Simulation summary

EuCoGe3 (space group I4mm, No. 107), point defect Al_Ge (6-fold site), substituted fraction x = 1/15 by GGA-PBEsol -> substitution energy 0.1 eV
Hf2ZrNb2S10 (space group P3m1, No. 156), vanadium at the Nb position (site 1 of 2), substituted fraction x = 1/6 by r2SCAN meta-GGA (remark: doubtful: it includes the strain energy of another functional's geometry) -> substitution energy 0.1 eV